[r2SCAN+rVV10] pure-silica chabazite (silicon(IV) oxide): net magnetic moment = 0.00 μB per formula unit
[LAK] rock-salt CoO [Fm-3m] (remark: not the ground state): total spin moment = 3.0 μB per formula unit
[r2SCAN] PrNi3 [R-3m] (remark: 4f moments left out; the magnetic order is undecided): magnetic moment = 0.53 μB per formula unit
[r2SCAN+rVV10] B1 thallium monochloride: magnetic moment = 0.00 μB per formula unit
[PBE] CaNi2As2 [I4/mmm]: magnetic moment = 0.00 μB per formula unit
[r2SCAN] lithium metaborate [P-4m2]: total spin moment per formula unit = 0.00 μB
[r2SCAN] NaBeCrSe3 [Cmcm]: magnetic moment = 0.00 μB per formula unit
[r2SCAN] YRh2Ge2 [I4/mmm]: net magnetic moment = 0.00 μB/formula unit
[r2SCAN] ErPt3Ga2 [P63/mmc] (remark: 4f moments left out): total magnetic moment per formula unit = 0.00 Bohr magnetons
[PBE] cobalt arsenide sulfide [Pmn21]: M_tot = 0.00 μB per formula unit
[r2SCAN+rVV10] LaYIrO5 [P21] (remark: the magnetic order is undecided): total spin moment = 1.00 μB per formula unit
[r2SCAN] DyCd2 [P6/mmm] (remark: 4f moments left out): magnetic moment = 0.00 μB per formula unit
[LDA+SOC] MnAu6Li [C2/m] (remark: another spin order may be lower): total magnetic moment per formula unit = 4.23 μB
[revPBE] CePt [Cmcm]: total spin moment = 0.67 μB/formula unit
[LDA] La2MgO4 [Cmce]: magnetic moment = 0.00 μB per formula unit
[r2SCAN+rVV10] ScIn3Se6 [P-4m2]: total spin moment = 0.00 μB per formula unit